Calculated properties

CoCu₃ (#123) by PET-OMat-S (machine-learned potential) => unit cell volume 46.53 Å³, number of atoms in the cell 4, volume per atom 11.63 Å³
Co₂Fe₆Pt (#71) by r²SCAN => unit cell volume (18 atoms) 218.9 Å³
BeHg₃S₃Te (#160) by PBEsol => unit cell volume (hexagonal axes) 577.3 Å³, number of atoms in the cell 24
Fe₅Ta₃ (#65) by PBEsol => unit cell volume 206.2 Å³, number of atoms in the cell 16
NbRu2Al (Fm-3m) by PBE => unit cell volume (Z = 4) 236.4 Å³
AlB₃N₄ (#8) by PBEsol => unit cell volume (16 atoms) 112.1 Å³
BeCd₂HgTe₄ (#8) by r²SCAN => unit cell volume 508.7 Å³, number of atoms in the cell 16
Li₂NaO₄V (#121) by r2SCAN+D3 => unit cell volume 174.9 Å³, number of atoms in the cell 16, volume per atom 10.93 Å³